DFT results

* trigonal Sc4Ga2CN [P-3m1, trigonal], neutral antisite Ga on the Sc sublattice (next to 3 N), 32-atom supercell: hybrid DFT (HSE06) density of states within about 0.4 eV of the Fermi level 0.269 states/eV per atom
* orthorhombic InCu3O2 [Pccm, orthorhombic]: vdW-DF density of states within about 0.4 eV of the Fermi level 0.145 states/eV per atom
* AlB2-type titanium diboride [P6/mmm, hexagonal], P on the B site, 1-in-16 replacement: hybrid DFT (HSE06) density of states within about 0.4 eV of the Fermi level 0.191 states/eV per atom
* bcc molybdenum, Sc on a lattice site, 1-in-32 replacement: r²SCAN+SOC (remark: doubtful) density of states within about 0.4 eV of the Fermi level 0.548 states/eV per atom
* cubic PtGaGe [F-43m, cubic]: hybrid DFT (HSE06) (remark: doubtful) density of states within about 0.4 eV of the Fermi level 0.304 states/eV per atom
* IrAl3 [P63/mmc], Hf substituting for Ir, 25% Hf: DFT (LDA) density of states within about 0.4 eV of the Fermi level 0.289 states/eV per atom
* triclinic W3AgRh8 [P-1, triclinic], mid pair: DFT (PBEsol) density of states within about 0.4 eV of the Fermi level 0.703 states/eV per atom, interaction energy of the pair (negative for attraction) -0.081 eV
* trirutile WV2O6, Ta on the W site, 1-in-4 replacement: DFT (PBEsol) density of states within about 0.4 eV of the Fermi level 0.539 states/eV per atom, spin polarisation near the Fermi level 60.02 %, net spin moment of the cell 14.28 μB, largest spin moment on one atom 1.308 μB
* rhombohedral Sr2PdAl [R3m, rhombohedral], neutral antisite Al on the Pd sublattice, 28-atom supercell: DFT (PBEsol) (remark: doubtful) density of states within about 0.4 eV of the Fermi level 0.833 states/eV per atom
* tetragonal Fe2CoNi4W [P4/mmm, tetragonal], 1/1 superlattice: TPSS density of states within about 0.4 eV of the Fermi level 0.846 states/eV per atom, spin polarisation near the Fermi level -46.82 %, largest spin moment on one atom 2.665 μB
* triclinic C4N5S3 [P-1, triclinic]: r²SCAN+D3(BJ)-ATM+SOC density of states within about 0.4 eV of the Fermi level 0.182 states/eV per atom
* trigonal Sc3Ag4Ge2 [P31m, trigonal]: vdW-DF2 density of states within about 0.4 eV of the Fermi level 0.514 states/eV per atom
* TiBi2 [Pnma], on the lattice of HfBi2: DFT (r2SCAN) density of states within about 0.4 eV of the Fermi level 0.647 states/eV per atom
* hexagonal Sc2InS [P63/mmc, hexagonal]: PBEsol+SOC density of states within about 0.4 eV of the Fermi level 0.551 states/eV per atom
* orthorhombic Ag2In [Cmcm, orthorhombic]: mBEEF density of states within about 0.4 eV of the Fermi level 0.265 states/eV per atom
* Ta3WNi2 [Fmm2]: DFT (PBEsol) density of states within about 0.4 eV of the Fermi level 0.878 states/eV per atom, shear modulus (Hill average) 117.4 GPa, Young's modulus (Hill average) 304.9 GPa, highest zone-centre vibration of the computed cell 352.8 cm⁻¹, energy of mixing from W2Ni and Ta2Ni in the I4/mcm structure -10.67 meV/atom, Poisson's ratio (Hill average) 0.298
* rhombohedral CoGe (cobalt monogermanide) [R-3m, rhombohedral]: DFT (PBEsol) density of states within about 0.4 eV of the Fermi level 0.720 states/eV per atom, spin polarisation near the Fermi level -39.45 %, shear modulus (Hill average) 28.96 GPa, Young's modulus (Hill average) 82.30 GPa, elastic constant C11 216.6 GPa, elastic constant C12 156.4 GPa
* MnP-type zirconium monotelluride: optB86b-vdW density of states within about 0.4 eV of the Fermi level 0.491 states/eV per atom
* trigonal SnPt3Se8 [P-3m1, trigonal]: r²SCAN+D3(BJ) density of states within about 0.4 eV of the Fermi level 0.133 states/eV per atom
* CoPt2Cu4 [Immm]: DFT (r2SCAN) density of states within about 0.4 eV of the Fermi level 0.485 states/eV per atom, spin polarisation near the Fermi level -28.04 %, largest spin moment on one atom 2.071 μB
* Ca2RhPdN [P4/mmm]: hybrid DFT (HSE06) density of states within about 0.4 eV of the Fermi level 0.345 states/eV per atom
* monoclinic Zr3TiMoC5 [Cm, monoclinic], neutral antisite Mo on the Zr sublattice (site 1 of 3), 30-atom supercell: MS-PBEl density of states within about 0.4 eV of the Fermi level 0.270 states/eV per atom
* hexagonal SrPdSn [P-62m, hexagonal]: DFT (PBEsol) density of states within about 0.4 eV of the Fermi level 0.487 states/eV per atom
* monoclinic Ni4In3Sn3 [P2/c, monoclinic]: N12 density of states within about 0.4 eV of the Fermi level 0.406 states/eV per atom
* trigonal Pd2Au3CuSn6 [P-3m1, trigonal]: BEEF-vdW density of states within about 0.4 eV of the Fermi level 0.379 states/eV per atom
* Fe11Si5 [Pm-3m], In substituting for Fe (next to 3 Fe and 5 Si), 9.09% In: MS-B86bl density of states within about 0.4 eV of the Fermi level 0.644 states/eV per atom, spin polarisation near the Fermi level -7.61 %, net spin moment of the cell 17.74 μB, largest spin moment on one atom 2.651 μB
* tetragonal YCoSi [P4/nmm, tetragonal], Sc on the Y site, 1-in-8 replacement: DFT (r2SCAN) (remark: doubtful: the cells may be in different spin or electronic states, so their differences needn't come from the stated change) density of states within about 0.4 eV of the Fermi level 0.615 states/eV per atom, net spin moment of the cell 2.05 μB
* monoclinic Sr2HfSbO6 [P21/c, monoclinic]: DFT (PBEsol) density of states within about 0.4 eV of the Fermi level 0.199 states/eV per atom
* orthorhombic HfNi2Cu3 [Cmmm, orthorhombic]: DFT (r2SCAN) density of states within about 0.4 eV of the Fermi level 0.524 states/eV per atom, highest zone-centre vibration of the computed cell 372.2 cm⁻¹
* tetragonal SrAuIn2Ge [I4mm, tetragonal], Hf on the Sr site, 1-in-5 replacement: DFT (r2SCAN) density of states within about 0.4 eV of the Fermi level 0.351 states/eV per atom
* Gd3TiO [P-4m2]: DFT (r2SCAN) density of states within about 0.4 eV of the Fermi level 0.926 states/eV per atom, spin polarisation near the Fermi level 5.06 %, largest spin moment on one atom 7.159 μB
* tetragonal Sr2RuZnO6 [I4/m, tetragonal], neutral vacant O site (6-fold site), 40-atom supercell: DFT (r2SCAN) density of states within about 0.4 eV of the Fermi level 0.252 states/eV per atom, spin polarisation near the Fermi level 97.19 %, net spin moment of the cell 10 μB, largest spin moment on one atom 1.573 μB